Computed values

compound, symmetry, functional, unit cell volume [Å³], number of atoms in the cell
CeHfO₆V₂, #1, r2SCAN+U, 122.4, 10